Computed values

compound; space group; theory; calculated E_onset − Eg [eV]; energy at which direct absorption first reaches 10 per micrometre [eV]; ideal solar cell efficiency η (thickness L = 0.5 μm, direct absorption) [%]
monoclinic GaFeSbO6; C2/c; r2SCAN+U shifted to the HSE06 gap; 0.24; 1.97; 22.2